At the r2SCAN level, Nd3UO6Cl3 (space group P63/m) shows a highest lattice vibrational frequency of 713 cm-1, an average phonon wavenumber of 262 cm-1, a Debye temperature θD from the average phonon frequency of 503 K, a maximum phonon gap of 87 cm-1, a zero-point energy of 48.7 meV/atom and a specific heat at constant volume at 298 K of 0.316 kJ/(kg K).
At the r²SCAN+rVV10 level, C3BiH9 (space group P-1) shows a highest lattice vibrational frequency of 3147 cm-1, an average phonon wavenumber of 1210 cm-1, a Debye temperature θD from the average phonon frequency of 2320 K, a maximum phonon gap of 1562 cm-1, a zero-point energy of 224.9 meV/atom and a specific heat at constant volume at 298 K of 0.543 kJ/(kg K).